Compound, Space group, Case, Method, Remark, Result
La2Pt3CuGe4, P-4m2, -, r²SCAN, -, spectral width of the hyperbolic regime 0.00 eV; average imaginary part of the interband relative permittivity (800–2500 nm) 29
AgZn5, P-62m, -, PBEsol+D3(BJ), -, mean atomic volume 14 Å³/atom
orthorhombic iridium monosilicide (010) on top of tetragonal lanthanum oxyfluoride (100), -, -, r²SCAN+rVV10, -, closest atomic contact across the interface 1.67 Å; interface dipole 2.93 eV
FeAl2Se3S, P1, -, r²SCAN, -, mean combined spin moment of each Fe atom and the polarization it induces 4 μ_B
Cu3NiO5, C2/c, -, HSE06, -, mean atomic volume 10 Å³/atom
TiO2, I41/amd, "W migration by the vacancy mechanism, anatase, on Ti's site, paired with a vacancy of Ti, charge -2", r²SCAN, -, E_m along [1 0 0] 2.70 eV; energy of the highest-lying transition state in which the impurity atom moves 2.20 eV; upper limit on E_mig for 3D diffusion 3.59 eV
Mg3Pd4Zn, I4/mmm, -, r²SCAN, -, Pd 4d contribution to N(E_F) in states per eV per Pd atom 0.16; Zn 3d contribution to N(E_F) in states per eV per Zn atom 0.006
bismuth orthoniobate, Cmc2_1, "(110) facet, terminated by O over Bi, O and O", r²SCAN, -, perpendicular relaxation of the outermost oxygen atoms away from the slab's central plane -0.17 Å
Ti4Ta2Nb, P-1, -, r²SCAN, -, mean atomic volume 18 Å³/atom
Ce4Y2O11, P-4m2, -, HSE06, -, calculated E_gap 3.5 eV
KSn2Cl5, I4/mcm, Mössbauer signal from 119Sn nuclei, r²SCAN+rVV10, -, isomeric shift of Sn referred to CaSnO3 or SnO2 4.03 mm/s; Sn Mössbauer ΔE_Q -1.24 mm/s; V_zz at the Sn nucleus 13.7 ×10²¹ V/m²; asymmetry parameter η of the Sn EFG tensor 0.76
Tl2HgSnSe4, I-42m, Mössbauer signal from 119Sn nuclei, r²SCAN+rVV10, -, isomeric shift of Sn referred to CaSnO3 or SnO2 1.62 mm/s; Sn Mössbauer ΔE_Q 0.11 mm/s; V_zz at the Sn nucleus -1.27 ×10²¹ V/m²; asymmetry parameter η of the Sn EFG tensor 0.00
"interface of lanthanum scandate with strontium hafnate, pseudomorphic on PbSnO3(001)", -, -, a dielectric-dependent hybrid + SOC, -, valence band offset of LaScO3 with respect to SrHfO3 0.498 eV; calculated bandgap of LaScO3 6.150 eV; calculated bandgap of SrHfO3 6.425 eV
Mn3Zn5, Cmmm, -, r²SCAN+rVV10, -, shear modulus G 45 GPa; Young's modulus (Y) 117 GPa
Sc2S2Se, R-3m, -, r²SCAN+D3(BJ), -, calculated direct band gap 2.563 eV
Ag3InTiTe4, P-43m, -, r²SCAN+rVV10, -, m_e* 1.90 m0
LaY2InN, P4/mmm, -, r²SCAN, -, magnitude of e²qQ/h at the N site 0.758 MHz; N NQR frequency ν_NQR (highest line) 0.569 MHz
Sb2SiTe5, I4/mmm, -, r²SCAN+rVV10, -, net spin moment 0.0 μB per atom
V2CrMn, Fm-3m, "(110) facet, thickness t = 4.0 Å", HISS, -, work function φ 4.5 eV
La3SnO2, I4/mmm, -, r²SCAN, -, a 4.822 Å; cell parameter along the c axis 12.22 Å; ρ_calc 6.631 g/cm³; avg. NN distance r_NN 2.603 Å
Cd2ZnTe3, Cc, Te-on-Zn antisite (Te(Zn)), HSE06, further charges may be stable, (2+/+) level relative to the valence band maximum 0.18 eV; (2+/+) level's depth below the conduction band minimum 1.58 eV; (+/0) level relative to the valence band maximum 0.54 eV; (+/0) level's depth below the conduction band minimum 1.22 eV; (0/2-) level relative to the valence band maximum 1.43 eV; (0/2-) level's depth below the conduction band minimum 0.33 eV
hafnium silicate covered by IrZn, -, -, r²SCAN, a learned potential made the glass, Φ_m of the separated electrode 4.089 eV; rigid work of separation 0.868 J/m^2
Hf3PO, Cmcm, constrained to the Hf3PN lattice, HSE06, -, density of states within about 0.2 eV of the Fermi energy 0.393 states/eV per atom
BaMn4Se8, R-3m, -, HSE06, -, calculated single-spin-channel band gap 2.06 eV